DFT results

## AlZr<sub>2</sub> in I4/mcm
EAM (force field) results
unit cell volume: 256.3 Å³
number of atoms in the cell: 12